MgTiF₆ (R3̄, No. 148) by DFT-r2SCAN (remark: without LO-TO splitting) → highest Γ-point phonon frequency 666 cm^-1
rock-salt MgSe (Fm3̄m, No. 225), selenium self-interstitial by r2SCAN with HSE06 band edges → (2+/+) double donor level above the valence band 0.32 eV, (2+/+) double donor level below the conduction band 2.33 eV, (+/0) donor level above the valence band 0.92 eV, donor ionization energy (+/0) 1.74 eV
HfNiP (Pnma) by DFT-r2SCAN → Hf 5d PDOS per atom integrated over occupied states 3.4, mean energy of the filled hafnium 5d states measured from the Fermi level -3.45 eV, Ni 3d PDOS per atom integrated over occupied states 8.8, mean energy of the filled nickel 3d states measured from the Fermi level -2.70 eV, P 3p PDOS per atom integrated over occupied states 3.8, mean energy of the filled phosphorus 3p states measured from the Fermi level -5.43 eV
NaYMgWO₆ (P2₁, No. 4) by DFT-r2SCAN → powder d_eff 0.80 pm/V, max. d_SHG (all polarizations parallel) 1.48 pm/V, Miller's delta 0.031 pm/V
Ni₂PdBi₄ (C2/m, No. 12) by DFT-r2SCAN → shear modulus G 29.9 GPa, Young's modulus 78.3 GPa, transverse contraction ratio 0.31, volumetric mass density 11 g/cm^3, bulk modulus −V(∂P/∂V) 67.6 GPa, universal anisotropy index A^U 0.17
ordered Cs₁.₅Na₀.₅AuAs (Pm, No. 6) by r2SCAN+rVV10 shifted to the HSE06 gap → index of refraction at 589 nm for light polarized 32° from the c-axis 2.78, refractive index for 589 nm light polarised at an angle of 47° to the a-axis 3.76, nb(589 nm) 4.20
VO₂At (Cmcm, No. 63), lattice parameters set to TaO₂At values by rVV10 → density of electronic states g(E) within roughly 0.2 eV on either side of the Fermi level 0.458 states/eV per atom
TiSi₂(001) [Fddd] contact to triclinic In₄Sn₃O₁₂(001) by r2SCAN+rVV10 with HSE06 band edges (remark: this method failed a lab check: a barrier's change between two metals on one substrate) → ΦBn -0.39 eV, ΦBp 3.17 eV
Ca2Zn2In3 (Cmcm) by DFT-r2SCAN → worst-axis ρ0λ 31.9 ×10⁻¹⁶ Ω m²
cyclododecasulfur (S) by r2SCAN+D3(BJ) → calculated minimum direct band gap 2.554 eV
NiGe (P2₁3, No. 198) by DFT-PBEsol → lowest optical phonon frequency at Γ (imaginary shown as negative) 81.88 cm^-1
Y₃MgZn₂ (P4/mmm, No. 123) by DFT-r2SCAN → volume 24.3 A^3/atom
Mn₂AlCr₃Se₈ (R3̄m, No. 166), for T = 600 K by DFT-r2SCAN → a-axis lattice thermal conductivity 4.7 W/(m K), phonon thermal conductivity along b 4.7 W/(m K), LTC along the c-axis 4.4 W/(m K)
Cd₄MnTe₅ (I4̄, No. 82) by r2SCAN+rVV10 → ΔE to next VB (same spin) 0.00 eV
Mn2FeGe5 (P-4n2), at 300 K by DFT-r2SCAN (remark: metallic, and in good metals electrons carry most of the heat; the lattice part leaves out scattering by electrons, so may be too high) → lattice thermal conductivity κL 2.0 W/(m K), isotope-pure lattice thermal conductivity (LTC) 2.0 W/(m K), lattice contribution to the thermal conductivity with 100 nm grains 1.6 W/(m K), lattice contribution to the thermal diffusivity 0.74 mm²/s, isochoric heat capacity per unit volume 2.67 MJ/(m³ K), mode-heat-capacity-weighted average anharmonic linewidth as a percentage of frequency 2.2
La₂PtAu (P2₁/m, No. 11) by DFT-r2SCAN → Re(ε) at 633 nm -5.3, imaginary relative permittivity (2nk) at 633 nm 10
Ca2Hg3Cu2 (C2/m) by r2SCAN-L (remark: doubtful: it includes the strain energy of another functional's geometry) → formation energy from the elements -0.21 eV/atom
Ta₄Nb₂C₅ (C2/m, No. 12), chlorine at the carbon position (site 3 of 3), 6.67% Cl-doped by DFT-PBEsol → density of electronic states g(E) within roughly 0.4 eV on either side of the Fermi level 0.337 states/eV per atom
orthorhombic RuB₂(110) contact to rhombohedral RbHoO₂(101̄1) by r2SCAN+rVV10 with HSE06 band edges (remark: this method failed a lab check: a barrier's change between two metals on one substrate; 4f levels left out) → ΦBn 3.59 eV, ΦBp 1.48 eV
Sr₂LaGaO₅ (Fmmm, No. 69), gallium-on-lanthanum antisite by r2SCAN with HSE06 band edges → number of unpaired electrons (q = +2) 0.00, number of unpaired electrons (q = +1) 1, number of unpaired electrons (q = 0) 0.00, number of unpaired electrons (q = -2) 0.00
TiGe2 on InP(110) by DFT-r2SCAN → γ_int 0.73 J/m²
NiRh₂F₁₁ (Iba2, No. 45) by r2SCAN+U+rVV10 → Rh–F nearest-neighbor distance 1.83 Å, Ni–F nearest-neighbor distance 1.96 Å
Mg₂In₂Te₅ (P3̄m1, No. 164) by r2SCAN+rVV10 → occupied Te 5p band center relative to the valence band maximum -2.19 eV
Sr₂Ga (C2/m, No. 12) by optB86b-vdW → volume 38.9 A^3/atom